Computed values

- AgAlS2 (space group P-4m2): PET-OMat-S (machine-learned potential) E − E(I-42d ordering) 33.53 meV atom⁻¹